According to r2SCAN with hybrid band edges, the interface between Hf0.8Sc0.2O1.9 and GaN (remark: a learned potential made the glass) has a hole barrier of 1.203 eV.
At the r2SCAN with HSE06 band edges level, crystalline TiN on amorphous HfO2 (remark: a learned potential made the glass; doubtful) shows a hole barrier of 4.382 eV. In experiments on TiN on HfO2 (monoclinic), the Schottky barrier for holes is 3.7 eV (film, insulator valence band edge below metal Fermi level, photoelectron spectroscopy).
At the r2SCAN with HSE06 band edges level, V3Ru on an Al2O3 substrate (remark: a learned potential made the glass; doubtful) shows a hole barrier of 4.424 eV.
According to r2SCAN with HSE06 band edges, crystalline HfTiC2 on a HfO2 substrate, interfacial oxygen 2 nm⁻² (remark: a learned potential made the glass; doubtful) has a hole barrier of 4.399 eV.
At the r2SCAN with hybrid band edges level, amorphous Hf0.9Mg0.1O1.9 on 4H-SiC (remark: a learned potential made the glass) shows a hole barrier of 2.107 eV.
At the r2SCAN with hybrid band edges level, the interface between Sr0.8In0.2O1.1 and 4H-SiC (remark: a learned potential made the glass) shows a hole barrier of 2.082 eV.
According to r2SCAN+rVV10 with HSE06 band edges, the Ag(100)/PbTe(100) contact (remark: this method failed a lab check: a barrier's change between two metals on one substrate) has a hole barrier of 0.756 eV.
According to r2SCAN with hybrid band edges, the interface between Mg0.9P0.1O1.15 and GaN (remark: a learned potential made the glass) has a hole barrier of 1.97 eV.
At the r2SCAN with HSE06 band edges level, Mo3Ir on a HfO2 substrate (remark: a learned potential made the glass; doubtful) shows a hole barrier of 3.915 eV.
According to r2SCAN with HSE06 band edges, crystalline HfC on a ZrO2 substrate, interfacial oxygen 7 nm⁻² (remark: a learned potential made the glass; doubtful) has a hole barrier of 4.067 eV.
At the r2SCAN with HSE06 band edges level, largely disordered V3La on a ZrO2 substrate, interfacial oxygen 2 nm⁻² (remark: a learned potential made the glass; doubtful) shows a hole barrier of 4.375 eV.
At the r2SCAN with HSE06 band edges level, Ru3Al on a HfO2 substrate (remark: a learned potential made the glass; doubtful) shows a hole barrier of 3.653 eV.
At the r2SCAN with HSE06 band edges level, NbPd on a SiO2 substrate (remark: a learned potential made the glass; doubtful) shows a hole barrier of 4.895 eV.
According to r2SCAN+rVV10 with HSE06 band edges, the W2B(101)/Bi2Se3(0001) contact (remark: this method failed a lab check: a barrier's change between two metals on one substrate) has a hole barrier of 0.602 eV.
At the r2SCAN with HSE06 band edges level, crystalline Ti3TaN4 on a HfSiO4 substrate (remark: a learned potential made the glass; doubtful) shows a hole barrier of 4.91 eV.
According to r2SCAN with HSE06 band edges, Al3Ta on an Al2O3 substrate (remark: a learned potential made the glass; doubtful) has a hole barrier of 4.69 eV.